{"compound": "MgAs₂P₂", "space_group": "P4₁2₁2", "system": "temperature: 300", "method": "derived from AMSET without the carriers' screening of phonons (r2SCAN's bands fitted to HSE06's, with spin-orbit coupling), and from the phonons' Boltzmann equation (r2SCAN+rVV10)", "maximum n-type thermoelectric figure of merit at 900 K (κL scaled from 300 K)": 1.15}